{"formula": "As1 Cl6 Hg1 K1", "sg": "P312, no. 149", "xc": "HSE06", "calculated energy band gap [eV]": 3.70}
{"formula": "Be3 Se5 Te1 Zn3", "sg": "P3m1, no. 156", "xc": "PET-OMAD-S (machine-learned potential)", "remark": "without LO-TO splitting", "highest Γ-point phonon frequency [cm⁻¹]": 534}
{"formula": "HfMnNi6", "sg": "P4/mmm", "xc": "r2SCAN with spin–orbit coupling", "orbital moment of Hf for a-axis magnetisation [Bohr magnetons]": -0.003}
{"formula": "Li2O", "sg": "Fm-3m", "case": "+0.5% uniaxial strain along [001]", "xc": "PET-MAD-S 1.6 (machine-learned potential)", "total energy per atom referenced to zero strain [meV atom⁻¹]": 0.160, "stress along the uniaxial loading direction (positive for tension) [GPa]": 1.223}
{"formula": "Fe5Si", "sg": "P-3m1", "xc": "LDA", "electronic DOS in a window of about ±0.2 eV centered on the Fermi energy [states/eV per atom]": 0.866, "spin polarization near EF [%]": -5.64, "largest local spin magnetic moment μ_spin [Bohr magnetons]": 2.285}
{"formula": "La1 S1 Sb1 Zn1", "sg": "R-3m, no. 166", "case": "at a temperature of 300 K", "xc": "r2SCAN+rVV10", "median speed of the phonons responsible for heat conduction along the hardest heat-flow direction [km/s]": 1.4, "median relaxation time τ of the heat carriers in the most thermally resistive direction [ps]": 25}
{"formula": "cubic YOF", "sg": "F-43m", "case": "electrons", "xc": "r2SCAN with spin–orbit coupling", "S (600 K, doping 1e+18 cm⁻³) [μV K⁻¹]": -776, "S (600 K, doping 1e+19 cm⁻³) [μV K⁻¹]": -578, "S (600 K, doping 1e+20 cm⁻³) [μV K⁻¹]": -381, "S (600 K, doping 1e+21 cm⁻³) [μV K⁻¹]": -193}
{"formula": "Sc2O2(SeO3)", "sg": "P21/c", "case": "at 600 K", "xc": "r²SCAN", "50% thermal conductivity accumulation frequency at 100 nm grain size [cm⁻¹]": 65, "90% thermal conductivity accumulation frequency at 100 nm grain size [cm⁻¹]": 370}